| crystal | space group | method | result |
|---|---|---|---|
| MgMnP2O7 | P-1 | r2SCAN+U | Mn 3d orbital occupancy per atom 5.1; occupied Mn 3d band center relative to the valence band maximum -2.28 eV; P 3p orbital occupancy per atom 1.1; occupied P 3p band center relative to the valence band maximum -6.55 eV; O 2p orbital occupancy per atom 5.1; occupied O 2p band center relative to the valence band maximum -4.23 eV |
| Cs2NiCrS4 | Fddd | r2SCAN+rVV10 | S 3p orbital occupancy per atom 4.7; occupied S 3p band center relative to the valence band maximum -3.44 eV |
| Sr2LaGaSe5 | Cmc2_1 | r2SCAN+rVV10 | Se 4p orbital occupancy per atom 4.9; occupied Se 4p band center relative to the valence band maximum -1.59 eV |
| SrCaPd2Zn | Imm2 | r2SCAN meta-GGA | Pd 4d orbital occupancy per atom 9.6; occupied Pd 4d band center relative to the Fermi level -3.01 eV; Zn 3d orbital occupancy per atom 10; occupied Zn 3d band center relative to the Fermi level -7.31 eV |
| Y4PNS2 | P2/m | r2SCAN meta-GGA | S 3p orbital occupancy per atom 4.7; occupied S 3p band center relative to the Fermi level -4.96 eV |
| HfNbCu | P4/nmm | r2SCAN meta-GGA | Hf 5d orbital occupancy per atom 3.1; occupied Hf 5d band center relative to the Fermi level -2.04 eV; Nb 4d orbital occupancy per atom 4.4; occupied Nb 4d band center relative to the Fermi level -1.64 eV; Cu 3d orbital occupancy per atom 9.7; occupied Cu 3d band center relative to the Fermi level -3.43 eV |
| La2CoSnO6 | P21/c | r2SCAN+U | Sn 5s orbital occupancy per atom 0.6; occupied Sn 5s band center relative to the valence band maximum -6.96 eV; Sn 5p orbital occupancy per atom 0.8; occupied Sn 5p band center relative to the valence band maximum -4.32 eV; O 2p orbital occupancy per atom 5.0; occupied O 2p band center relative to the valence band maximum -2.57 eV |
| La4C2N5 | C2/m | r2SCAN meta-GGA | La 5d orbital occupancy per atom 1.5; occupied La 5d band center relative to the Fermi level -3.59 eV; La 4f orbital occupancy per atom 0.2; occupied La 4f band center relative to the Fermi level -2.71 eV; C 2p orbital occupancy per atom 1.7; occupied C 2p band center relative to the Fermi level -6.40 eV |